[PET-OMat-S (machine-learned potential)] orthorhombic ZnCdS2 in Pmc2_1, no. 26: unit cell volume = 184.2 Å³, number of atoms in the cell = 8
[PET-OMAD-S (machine-learned potential)] monoclinic TaNbAs2 in Pc, no. 7: unit cell volume (8 atoms) = 137.2 Å³
[DFT-r2SCAN] CsCl-type LiPd in Pm-3m, no. 221: unit cell volume (2 atoms) = 25.93 Å³, volume per atom = 12.97 Å³
[optPBE-vdW] rhombohedral Li2NbAsO6 in R-3, no. 148: unit cell volume (hexagonal axes, Z = 3) = 296.9 Å³
[r2SCAN+rVV10] tetragonal AgMg2InTe4 in I-42m, no. 121: unit cell volume = 537.8 Å³, number of formula units Z = 2, volume per atom = 33.61 Å³
[DFT-r2SCAN] tetragonal Zr2Ag3 in I4/mmm, no. 139: unit cell volume (Z = 2) = 193.9 Å³
[revPBE] cubic Ni2AgSn in F-43m, no. 216: unit cell volume (Z = 4) = 246.3 Å³, volume per atom = 15.39 Å³
[DFT-PBE] tetragonal strontium magnesium tungstate (Sr2MgWO6) in I4/m, no. 87: unit cell volume (20 atoms) = 254.9 Å³